DFT results

Q: What does hybrid DFT (HSE06) give for h-WO$_{3}$ [P6/mmm, no. 191]?
A: The calculated least direct gap is 2.53 eV, the calculated band gap with spin-orbit coupling is 1.69 eV and the calculated least direct gap with spin-orbit coupling is 2.51 eV.
As measured, WO3 (P21/c) has a smallest direct gap of 3.5 eV (direct optical gap, photoelectrochemical). As measured, WO3 (hexagonal, P6/mmm) has an optical gap of 3.17 eV (nanostructure, hydrothermal nanosheet film grown with 20% ethanol, UV-Vis Tauc plot).

Task: estimate the hybrid DFT (HSE06) result for C6H15Cl3N3P3 [P-1].
Answer: calculated least direct gap 4.18 eV and calculated band gap with spin-orbit coupling 4.18 eV

Q: What does r2SCAN+U give for HfV$_{2}$O$_{5}$ [Cc, no. 9]?
A: The calculated least direct gap is 1.38 eV.

Q: What does hybrid DFT (HSE06) give for K$_{2}$NaLiO$_{2}$ [Ibam, no. 72]?
A: The calculated least direct gap is 4.35 eV and the calculated band gap with spin-orbit coupling is 4.27 eV.

Task: estimate the hybrid DFT (HSE06) result for LaNdSe$_{3}$ [Pnma, no. 62] (remark: 4f levels left out).
Answer: calculated least direct gap 1.20 eV

Q: What does GW (G0W0@r2SCAN) give for BiGa2Al(BO3)4 [C2]?
A: The calculated least direct gap is 6.56 eV, the quasiparticle weight at valence top is 0.80, the quasiparticle weight at conduction bottom is 0.84, the calculated band gap with spin-orbit coupling is 5.36 eV and the calculated least direct gap with spin-orbit coupling is 5.44 eV.

Q: What does hybrid DFT (HSE06) give for Ca$_{3}$Ge$_{3}$Mo$_{2}$O$_{12}$ [Ia$\bar{3}$d, no. 230]?
A: The calculated least direct gap is 2.73 eV.

Task: estimate the hybrid DFT (HSE06) result for SrLaCuAlO$_{5}$ [Pbcm, no. 57].
Answer: calculated least direct gap 2.95 eV

Q: What does DFT (r2SCAN) give for InMo$_{3}$O$_{6}$ [P1, no. 1]?
A: The calculated least direct gap is 0.38 eV.

Q: What does hybrid DFT (HSE06) give for LaAc4N5 [I4]?
A: The calculated least direct gap is 1.09 eV, the calculated band gap with spin-orbit coupling is 0.71 eV and the calculated least direct gap with spin-orbit coupling is 0.83 eV.

Q: What does DFT (r2SCAN) give for LiAgGe$_{2}$Cl$_{6}$ [Pa$\bar{3}$, no. 205]?
A: The calculated least direct gap is 3.56 eV.

Q: What does hybrid DFT (HSE06) give for C$_{11}$H$_{10}$N$_{2}$O$_{2}$ [Cc, no. 9]?
A: The calculated least direct gap is 4.24 eV and the calculated band gap with spin-orbit coupling is 4.18 eV.

Task: estimate the hybrid DFT (HSE06) result for SrAl$_{2}$Si$_{2}$O$_{8}$ [P$\bar{3}$c1, no. 165].
Answer: calculated least direct gap 6.57 eV and calculated band gap with spin-orbit coupling 6.57 eV

Q: What does QSGW with the vertex give for gamma-Ge$_{3}$N$_{4}$ [Fd$\bar{3}$m, no. 227] (geometry: r2SCAN)?
A: The calculated least direct gap is 4.15 eV.

Q: What does hybrid DFT (HSE06) give for Na$_{2}$ZrI$_{6}$ [R$\bar{3}$, no. 148]?
A: The calculated least direct gap is 2.67 eV, the calculated band gap with spin-orbit coupling is 2.32 eV and the calculated least direct gap with spin-orbit coupling is 2.35 eV.

Q: What does hybrid DFT (HSE06) give for Y$_{2}$IrO$_{6}$ [P2$_{1}$/c, no. 14]?
A: The calculated least direct gap is 1.85 eV and the calculated band gap with spin-orbit coupling is 1.74 eV.